First-principles data

We ran DFT-r2SCAN on La3Pd2Al9 (space group Immm) and found that its formation energy relative to the convex hull is 45 meV atom⁻¹, its cohesive energy is 4.37 eV per atom, its density of states at the Fermi energy is 0.33 per eV per atom, its unrenormalized Sommerfeld coefficient γ0 is 11.1 mJ/(mol K²) and its volumetric mass density is 5.07 g cm⁻³.
We ran DFT-r2SCAN on Y2PdCuAl4 (space group Amm2) and found that its formation energy relative to the convex hull is 7 meV atom⁻¹, its cohesive energy is 4.50 eV per atom, its density of states at the Fermi energy is 0.26 per eV per atom, its unrenormalized Sommerfeld coefficient γ0 is 4.80 mJ/(mol K²) and its volumetric mass density is 5.11 g cm⁻³.
When KPuIrO6 (space group Imma) is calculated with r2SCAN+U, the formation energy relative to the convex hull is 129 meV atom⁻¹, the density of states at the Fermi energy is 0.17 per eV per atom, the unrenormalized Sommerfeld coefficient γ0 is 3.69 mJ/(mol K²), the volumetric mass density is 6.44 g cm⁻³ and the DOS(EF) (with SOC) is 0.18 per eV per atom.
When ZrTa2Co9 (space group R-3m) is calculated with DFT-r2SCAN, the formation energy relative to the convex hull is 57 meV atom⁻¹, the cohesive energy is 5.44 eV per atom, the density of states at the Fermi energy is 1.16 per eV per atom, the unrenormalized Sommerfeld coefficient γ0 is 32.6 mJ/(mol K²), the volumetric mass density is 10.67 g cm⁻³ and the energy of formation including the spin-orbit interaction is -0.093 eV per atom.